1. CGe<sub>3</sub> (space group P3m1): MACE-MPA-0 (machine-learned potential) conventional cell volume (8 atoms) 149.8 Å³
2. SnHfSe4 (space group P-42c): DFT-r2SCAN conventional cell volume (12 atoms) 383.6 Å³
3. NbNi<sub>10</sub>Ta (space group P-1): DFT-r2SCAN conventional cell volume 138.1 Å³, number of formula units Z 1, volume per atom 11.51 Å³
4. InIrRhTi (space group I-4m2): PET-OMAD-S (machine-learned potential) conventional cell volume 122.7 Å³, number of formula units Z 2
5. Al<sub>2</sub>Te<sub>5</sub> (space group I4/m): r2SCAN+D4 conventional cell volume (Z = 2) 449.7 Å³, volume per atom 32.12 Å³
6. GaZr<sub>2</sub> (space group I4/mcm): CHGNet 0.3.0 (machine-learned potential) conventional cell volume 247.8 Å³, number of atoms in the cell 12, volume per atom 20.65 Å³
7. Pd<sub>9</sub>TeTi<sub>2</sub> (space group P4/mmm): DFT-r2SCAN conventional cell volume (Z = 1) 186.0 Å³
8. Cd<sub>2</sub>S<sub>3</sub>Zn (space group P3m1): DFT-PBEsol conventional cell volume (Z = 1) 136.8 Å³
9. Rh<sub>2</sub>Se<sub>4</sub>Zn (space group Fd-3m): DFT-r2SCAN conventional cell volume (Z = 8) 1142 Å³
10. PdRu (space group P-3m1): PET-OMat-S (machine-learned potential) conventional cell volume (Z = 2) 58.10 Å³, volume per atom 14.53 Å³
11. Ba4SnGe3O12 (space group P1): DFT-PBEsol conventional cell volume 340.3 Å³, number of formula units Z 1
12. Am<sub>2</sub>O<sub>6</sub>TiZr (space group I4/m): r2SCAN+U conventional cell volume 257.4 Å³, number of atoms in the cell 20, volume per atom 12.87 Å³
13. Al<sub>2</sub>AsIn<sub>2</sub>PSb<sub>2</sub> (space group Fmm2): MACE-MPA-0 (machine-learned potential) conventional cell volume (32 atoms) 911.5 Å³, volume per atom 28.49 Å³
14. Ga<sub>2</sub>S<sub>2</sub>Se (space group I4<sub>1</sub>md): PET-OMat-S (machine-learned potential) conventional cell volume 518.8 Å³, number of atoms in the cell 20
15. L12 AuPd<sub>3</sub> (space group Pm-3m): OFR2 conventional cell volume (4 atoms) 60.96 Å³
16. C<sub>2</sub>PbSi (space group R3m): DFT-PBEsol conventional cell volume (hexagonal axes, Z = 3) 167.7 Å³